{"formula": "Y₂Ru₃PtSi₄", "sg": "P-4m2", "xc": "r²SCAN", "ρλ figure of merit along the worst transport axis [×10⁻¹⁶ Ω m²]": 19.2}
{"formula": "I-42d ZnSnAs2(110) on I-42d CdSnAs2(110)", "xc": "HSE06", "remark": "not checked against measurements", "valence-band offset (ZnSnAs₂ minus CdSnAs₂) [eV]": 0.01, "conduction-band offset (ZnSnAs₂ minus CdSnAs₂) [eV]": 0.48}